Crystal & Space group & System & Theory & Remark & Result & observed \\
\hline
ZnVO3 & P-1 & - & r2SCAN+U & - & vibrational free energy F$_{vib}$ at T = 50 K 69 meV per atom; vibrational free energy F$_{vib}$ at T = 100 K 68 meV per atom; vibrational free energy F$_{vib}$ at T = 200 K 59 meV per atom; vibrational free energy F$_{vib}$ at T = 298 K 44 meV per atom; vibrational free energy F$_{vib}$ at T = 600 K -38 meV per atom; vibrational free energy F$_{vib}$ at T = 1000 K -203 meV per atom & - \\
xenotime-type LuPO$_4$ & - & uniaxial strain ε = -3% along [001] & DFT (PBEsol) & - & calculated direct band gap 6.155 eV & unstrained LuPO4 (I41/amd): band gap 8.3 eV \\
4H-SiC & - & B$_\text{Si}$-N$_\text{C}$ complex & hybrid DFT (HSE06) & - & E$_b$ for B$_\text{Si}^{-}$ + N$_\text{C}^{+}$ → (B$_\text{Si}$-N$_\text{C}$)$^{0}$ (positive means attraction) 0.88 eV & - \\
Co1 Fe1 P2 & P2$_1$/m & - & DFT (r2SCAN) & - & single-crystal elastic constant C11 462 GPa; single-crystal elastic constant C12 108 GPa; single-crystal elastic constant C13 113 GPa; single-crystal elastic constant C22 356 GPa; single-crystal elastic constant C23 140 GPa; single-crystal elastic constant C33 400 GPa & - \\
Au2 Ga1 Sr1 & Pnma & - & DFT (r2SCAN) & - & absorption cross section per unit volume of a small sphere in water from 400 to 700 nm 19 μm²/μm³; absorption cross section per unit volume of a small sphere in water from 700 to 1350 nm 4.9 μm²/μm³ & - \\
C6H10GdN3O11P2 & C2/c & - & r2SCAN+rVV10 & - & V$_{zz}$ at the Gd nucleus 6.47 ×10²¹ V/m²; electric field gradient asymmetry η at the gadolinium nucleus 0.97; modulus of the gadolinium nuclear quadrupole coupling e²Qq/h 199 MHz; highest ν$_{NQR}$(Gd) 114 MHz; V$_{zz}$ at the P nucleus 3.95 ×10²¹ V/m²; electric field gradient asymmetry η at the phosphorus nucleus 0.25 & - \\
Cs3 Np2 Sc1 Te6 & C2/m & - & r2SCAN+rVV10 & - & magnetization 0.20 T & - \\
Bi1 S2 & C2/m & Cl$_\text{S}$, most favourable growth environment for this defect, position 4i, (x, y, z) = (0.16, 0, 0.84) & r2SCAN+rVV10 with HSE06 band edges & - & defect formation enthalpy with the Fermi energy at midgap 0.50 eV & - \\
Al4 Hf1 Ir8 Sc3 & Pm$\bar{3}$m & - & DFT (r2SCAN) & - & crystallographic density D$_x$ 13.47 g/cc; formation energy with respect to competing phases 17 meV per atom; energy of cohesion 6.68 eV atom⁻¹; total DOS at the Fermi energy 0.41 per eV per atom & - \\
Cs1 Mo1 O6 Te1(11$\bar{2}$0) surface & P312 & 5.4 Å thick layer & DFT (PBEsol) & doubtful & average DOS within approximately ±0.2 eV of the Fermi level 0.034 states/eV per atom & - \\
Au1 Hf2 Ti1 & P4/mmm & - & DFT (r2SCAN) & - & D(E$_F$) with spin-orbit interaction 0.86 per eV per atom & - \\
wolframite-type MgMoO$_4$ & - & N$_\text{O}$, at (x, y, z) = (0.24, 0.12, 0.6), Wyckoff 4g & r2SCAN with HSE06 band edges & further charges may be stable & no. of unpaired e⁻ (charge +3) 0.00; no. of unpaired e⁻ (charge +2) 1; no. of unpaired e⁻ (charge -1) 0.00 & - \\
Sb4 Se7 Sn1 & P$\bar{3}$m1 & - & r2SCAN+rVV10 shifted to the HSE06 gap & - & ordinary-ray index of refraction at a wavelength of 589 nm 5.45; c-axis refractive index at 589 nm 6.34 & - \\
Ag1 Ge1 Li4 & Cmcm & - & DFT (r2SCAN) & - & Ag 4d PDOS at E$_F$ (states/eV/Ag atom) 0.055; Ge 4s PDOS at E$_F$ (states/eV/Ge atom) 0.053; Ge 4p PDOS at E$_F$ (states/eV/Ge atom) 0.60 & - \\
Bi2 O5 Sr2 & Pnma & - & DFT (r2SCAN) & - & electron Fröhlich coupling constant 2.14; electron polaron binding energy 108 meV; electron effective mass including polaronic renormalisation 1.0 m₀; α$_h$ 3.64; hole-polaron binding energy E$_b$ 188 meV; mean longitudinal optical phonon energy 49 meV & - \\
F6 K1 Mo1 Tl2 & Fm$\bar{3}$m & - & r2SCAN+U & - & DOS effective mass m$_d$* of the conduction band 0.77 m₀; 300 K effective density of conduction-band states N$_C$ 1.7e+19 per cm³; ΔE to next CB (same spin) 0.90 eV; separation between E$_c$↑ and E$_c$↓ 0.08 eV; hole eff. mass 15 m₀; density of states effective mass of holes 24 m₀ & - \\
Ag1 Al2 Cu1 Te4 & I$\bar{4}$2m & electron transport & r2SCAN+SOC & The undoped crystal's own electrons and holes change the coefficient by 10 μV/K or more up to 10¹⁸ per cm³ at 900 K, and the second set's often at heavier doping and lower temperature too. Those values hang on the gap, and on giving electrons and holes the same relaxation time. r2SCAN usually makes a gap too narrow. HSE06 gives these bands a gap of 1.30 eV & largest ratio of power factor to scattering time at room temperature with a thermopower of at least 100 μV/K in magnitude 5.2 ×10¹⁰ W/(m K² s); largest ratio of power factor to scattering time at 600 K with a thermopower of at least 100 μV/K in magnitude 19 ×10¹⁰ W/(m K² s); largest ratio of power factor to scattering time at 900 K with a thermopower of at least 100 μV/K in magnitude 55 ×10¹⁰ W/(m K² s) & - \\
Heusler Co$_2$MnGa & Fm$\bar{3}$m & - & Meep, on r2SCAN & - & wire-grid PER at 193 nm 21.2 dB; transmittance of the wire-grid polariser at a wavelength of 193 nm 28 % & - \\
melt-quenched amorphous GeO$_2$-TiO$_2$ (41 mol% TiO$_2$, balance GeO$_2$) & - & - & r2SCAN+rVV10 & a learned potential made the glass & dens. 3.846 g/cc; modulus of elasticity 67.462 GPa; mean number of nearest neighbours around a cation 4.586; average bond length 1.812 Å; formation energy relative to the pure elements -2.345 eV atom⁻¹ & - \\
AlRhF6 & Imma & - & hybrid DFT (HSE06) & - & calculated E$_{gap}$ 3.7 eV & - \\
Fe5 Rh1 & P4/mmm & - & DFT (r2SCAN) & - & Fe 3d PDOS at E$_F$ (states/eV/Fe atom) 0.44; Rh 4d PDOS at E$_F$ (states/eV/Rh atom) 0.16 & - \\
L12 AuPd$_3$ & - & - & DFT (PBEsol) & - & lowest q = 0 optical phonon frequency ν$_{opt}$ (minus sign if imaginary) 129.4 cm^-1 & - \\
Cu1 F6 Ge1 & P$\bar{1}$ & biaxially strained by -1.5% in the (001) plane, cell otherwise fixed & DFT (r2SCAN) & without LO-TO splitting & highest-frequency Γ mode without LO–TO splitting 661 cm^-1 & - \\
Al2 Ge1 O5 & Pnnm & - & DFT (r2SCAN) & - & DOS effective mass m$_d$* of the conduction band 0.42 m₀; 300 K effective density of conduction-band states N$_C$ 6.9e+18 per cm³; ΔE to next CB 2.02 eV; hole eff. mass 3.2 m₀; density of states effective mass of holes 3.8 m₀; N$_V$ (300 K) 1.9e+20 per cm³ & - \\
Ag1 Al1 Ga4 S8 & P$\bar{4}$2m & with the lattice vectors of AgGa$_4$AlSe$_8$ & hybrid DFT (HSE06) & - & lowest q = 0 optical phonon frequency ν$_{opt}$ (minus sign if imaginary) 38.29 cm^-1 & - \\
Mo$_x$Ta$_{1-x}$Se$_2$ (x = 0.25) & P6$_3$/mmc & random solid solution & r2SCAN+rVV10 & - & mixing enthalpy 7.0 meV per atom; enthalpic interaction parameter 0.112 eV per shared site; crystallographic density D$_x$ 8.01 g/cc; (V − V$_{Vegard}$)/V$_{Vegard}$ -0.2 % & - \\
B1 Mn1 O3 & R$\bar{3}$c & - & hybrid DFT (HSE06) & - & total magnetic moment per atom 0.8 Bohr magnetons per atom & - \\
Mn1 Se4 Sn1 Zn1 & Imma & - & DFT (r2SCAN) & - & bulk modulus 62 GPa & - \\
Sr6Mg7H26 & C2/m & - & DFT (r2SCAN) & - & cell volume per atom 12 Å^3/atom & - \\
Al2 Be1 S4 & I$\bar{4}$2m & evaluated at temperature T = 300 K & DFT (r2SCAN) & - & a-axis lattice thermal conductivity 27 W/(m K); κ$_L$ along b 27 W/(m K); c-axis lattice thermal conductivity 28 W/(m K) & - \\
RbCa2O6At & R-3 & - & HISS+SOC & - & calculated direct band gap 4.330 eV & - \\
B3 BeSe & - & - & SevenNet-l3i5+D3(BJ) (machine-learned potential) & - & cell volume per atom 17 Å^3/atom & - \\